Calculated properties

## CsLaFeZr6Cl18 in P-31c
r2SCAN+rVV10 results
G-modulus: 10.9 GPa
elastic modulus (E): 28.0 GPa
Poisson's ratio (μ): 0.28
density ρ: 3.45 g cm⁻³
modulus of hydrostatic compression: 21.3 GPa
elastic anisotropy (universal index): 0.17

## amorphous AlTiTeOx (Al:Ti:Te = 72:15:13)
r2SCAN+rVV10 results
remark: a learned potential made the glass
Cahill minimum lattice thermal conductivity at 300 K: 1.2 W/mK
high-temperature limit of the Cahill-Pohl minimum thermal conductivity: 1.5 W/mK
P-wave velocity VP: 6.70 km s⁻¹
shear-wave velocity VS: 3.66 km s⁻¹

## La3NiPt8 in No. 8
DFT-r2SCAN results
mean Bader effective charge QB of La: 1.61 e
mean Bader effective charge QB of Ni: 0.16 e
mean Bader effective charge QB of Pt: -0.62 e

## Nb2MoIr3Co6 in No. 47, -2.4% (001) biaxial strain
DFT-PBEsol results
cell volume per atom: 12.2 Å³ per atom

## C24H22CuN4O8 in P-1
r2SCAN+rVV10 results
μ_0M_s: 0.021 T

## alpha′-Ga2S3 in No. 9, interstitial hydrogen, defect formation energy minimized over growth conditions
r2SCAN with HSE06 band edges results
midgap formation energy: 1.09 eV

## ZnInGaO4 in No. 160, niobium on the gallium site
r2SCAN with HSE06 band edges results
remark: further charges may be stable
full width at half maximum of the emission band at 300 K for hole capture at charge +1: 0.65 eV

## wolframite-type GaTaO4, +1% (001) biaxial strain
HSE06+BSE results
remark: doubtful: the k-points may have missed a band edge, or a crossing of bands
binding energy Eb of the lowest-energy direct exciton: 0.569 eV

## AgInMo2O8 in P-3m1
DFT-r2SCAN results
dE_g/dP: -66.4 meV/GPa
computed ∂Eg/∂(ln V): 3.88 eV
computed hydrostatic deformation potential of the lowest direct gap (dE/d ln V): 4.09 eV
modulus of hydrostatic compression: 58.4 GPa

## AuPO4 in No. 15
DFT-r2SCAN results
cell volume per atom: 14.2 Å³ per atom

## ErCo9Si2 in No. 141
DFT-r2SCAN results
ρλ along the worst axis: 21.5 ×10⁻¹⁶ Ω m²
spin polarization of the current: 57 %

## Mg4ScS5 in No. 139
DFT-r2SCAN results
plasma energy ħω_p: 2.58 eV
root-mean-square Fermi velocity: 5.24 ×10⁵ m/s
ρ·λ: 41.4 ×10⁻¹⁶ Ω m²
lowest free-carrier plasma energy: 0.43 eV
ħω_p (max): 3.14 eV
ρλ product along the best axis: 27.9 ×10⁻¹⁶ Ω m²